Computed values

When Pt₂MgSr₂ (space group Immm, no. 71) is calculated with r2SCAN, the interband ε2 (3 eV) is 7.9 and the interband ε2 (5 eV) is 4.9. When Nb3AsTe3 (space group P63/m) is calculated with r2SCAN, the interband ε2 (3 eV) is 11 and the interband ε2 (5 eV) is 11. When Sc₃YLa₄Se₈ (space group R-3m, no. 166) is calculated with r2SCAN, the interband ε2 (3 eV) is 1.6 and the interband ε2 (5 eV) is 7.6. When Ga₇PdSr₂ (space group P-4m2, no. 115) is calculated with r2SCAN, the interband ε2 (3 eV) is 15 and the interband ε2 (5 eV) is 6.7.